| formula | symmetry | functional | unit-cell volume (Z = 1) [Å³] | volume per atom [Å³] |
|---|---|---|---|---|
| LiMn2RhN | No. 123 | r2SCAN meta-GGA | 57.45 | 11.49 |